Task: estimate the r²SCAN result for WOs2Al3Ge2 (space group P4/mmm).
Answer: unit cell volume 113.2 Å³, number of atoms in the cell 8 and volume per atom 14.15 Å³

Q: What does GGA-PBEsol give for ordered TaGe0.25Sn0.75 (space group #8)?
A: The unit cell volume is 302.6 Å³ and the number of atoms in the cell is 16.

Q: What does r2SCAN+rVV10 give for KNa2BiO4 (space group #13)?
A: The unit cell volume (Z = 2) is 237.3 Å³.

Q: What does r²SCAN give for Ca2CdN2 (space group #139)?
A: The unit cell volume is 171.3 Å³ and the number of atoms in the cell is 10.

Q: What does GGA-PBEsol give for IrRh2Fe3Pt2 (space group #69)?
A: The unit cell volume is 428.2 Å³ and the number of formula units Z is 4.

Q: What does r2SCAN+U give for MnHPO4 (space group Cc)?
A: The unit cell volume (Z = 4) is 303.2 Å³.

Q: What does r²SCAN give for CsYbP2O7 (space group #14)?
A: The unit cell volume (44 atoms) is 722.5 Å³ and the volume per atom is 16.42 Å³.

Task: estimate the PET-OMat-S (machine-learned potential) result for Y3LuZr2P6 (space group #38).
Answer: unit cell volume 500.9 Å³, number of formula units Z 2 and volume per atom 20.87 Å³

Q: What does r2SCAN+D3(BJ)-ATM give for C2N4O4S3 (space group #15)?
A: The unit cell volume (Z = 4) is 783.1 Å³.

Q: What does SCAN give for Mo3Pd (space group #221)?
A: The unit cell volume (4 atoms) is 60.71 Å³.

Q: What does GGA-PBE give for Mn7Ni6Ga13 (space group R-3m)?
A: The unit cell volume (hexagonal axes, 78 atoms) is 1060 Å³.

Q: What does GGA-PBEsol give for KLiTiCrSe4 (space group #10)?
A: The unit cell volume (Z = 1) is 167.3 Å³.

Q: What does PET-OMat-S (machine-learned potential) give for Mg3La3Pt2Li (space group #189)?
A: The unit cell volume is 221.6 Å³ and the number of formula units Z is 1.

Q: What does r²SCAN give for Ti4GePN2 (space group #187)?
A: The unit cell volume (8 atoms) is 99.76 Å³.

Task: estimate the HSEsol result for MgZrMo3O12 (space group #33).
Answer: unit cell volume (Z = 4) 1207 Å³

Task: estimate the r2SCAN+D3 result for tetradymite Bi2Te2S.
Answer: unit cell volume (hexagonal axes, 15 atoms) 478.6 Å³